Calculated properties

PET-OMat-S (machine-learned potential) predicts that SrBi<sub>2</sub>O<sub>6</sub> in P-31m has a conventional cell volume (Z = 1) of 151.0 Å³ and a volume per atom of 16.78 Å³. r2SCAN+rVV10 predicts that Lu<sub>2</sub>NBr<sub>2</sub> in P-3m1 has a conventional cell volume (5 atoms) of 103.4 Å³ and a volume per atom of 20.67 Å³. PBE predicts that TiGe3O8 in Pmmm has a conventional cell volume of 120.2 Å³ and a number of atoms in the cell of 12. r2SCAN gives Cs<sub>3</sub>Rb<sub>2</sub>OsO<sub>6</sub> in C2/m a conventional cell volume of 492.5 Å³ and a number of atoms in the cell of 24.